monoclinic Zr2Mn2Si2C (space group C2/m); r2SCAN; unsigned quadrupole coupling constant (QCC) of Mn: 27.7 MHz; highest Mn NQR frequency: 7.70 MHz; V_zz at the Si nucleus: 2.76 ×10²¹ V/m²; electric field gradient asymmetry η at the silicon nucleus: 0.46; V_zz at the C nucleus: -2.47 ×10²¹ V/m²; electric field gradient asymmetry η at the carbon nucleus: 0.38
LuCr4Al8 (space group I4/mmm); r2SCAN; unsigned quadrupole coupling constant (QCC) of Cr: 12.1 MHz; highest Cr NQR frequency: 6.05 MHz